{"compound": "InGaVF6", "space_group": "P312", "system": "temperature: 300 K", "method": "r2SCAN+U", "median free path (heat carriers) [nm]": 2.0, "median speed (heat carriers) [km/s]": 1.6, "median lifetime (heat carriers) [ps]": 1.3}
{"compound": "Cd4Cu3", "space_group": "I4/mmm", "method": "DFT-r2SCAN", "bulk modulus [GPa]": 87}
{"compound": "Sr2Sb2O2Se3", "space_group": "C2/m", "system": "Sr-site Li, at the allowed chemical potentials that minimize its formation energy", "method": "r2SCAN with HSE06 band edges", "remark": "By its imaginary polar vibration the perfect crystal would distort at 0 K, and these numbers are for the undistorted form", "formation energy with Fermi level in mid gap [eV]": -0.16}
{"compound": "C13H16N4O2", "space_group": "P-1", "method": "r2SCAN+rVV10", "energy above hull [meV/atom]": 127, "cohesive energy [eV/atom]": 4.87, "density [g/cm³]": 1.43}